Computed values

CaCu3B [P-6m2] / GGA-PBEsol / lowest optical phonon at the zone centre (negative if imaginary) 123.8 cm⁻¹
Ag₂BaGeSe₃S [P1] / r2SCAN+rVV10 shifted to the HSE06 gap / calculated onset above band gap 1.28 eV / onset of direct absorption at 10 per μm 3.05 eV / direct absorption at 589 nm 0.49 per μm / efficiency of an ideal solar cell 0.5 μm thick by direct absorption 10.8 %
HfPtPdAg [I-4m2] / GGA-PBEsol / elastic Debye temperature 304.0 K
NaLi2CeSb2 [P-3m1] / r²SCAN / mean Bader charge (Na) 0.79 e / mean Bader charge (Li) 0.86 e / mean Bader charge (Ce) 1.58 e / mean Bader charge (Sb) -2.04 e
Sc₂Cu₂Sr₃O₅S₂ [I4/mmm] / r²SCAN / density 4.83 g/cm³ / energy above competing phases 46 meV/atom / cohesive energy 5.61 eV/atom
NiTiGe [Pnma] / r2SCAN+DMFT at 600 K with a fixed double counting, paramagnetic / paramagnet's gap by DMFT 0.0 eV / largest instantaneous local moment along one axis by DMFT 1.59 μB / paramagnet's largest lasting local moment along one axis by DMFT 0.00 μB
CuAuSeS₃ [P2₁/m], (001) facet, 7.6 Å thick layer / r²SCAN / calculated smallest direct gap 1.171 eV
Rh₆Mg₅As [Immm] / r²SCAN / states at the Fermi level per eV per atom of its element (Rh 4d) 0.40 / states at the Fermi level per eV per atom of its element (As 4s) 0.021 / states at the Fermi level per eV per atom of its element (As 4p) 0.20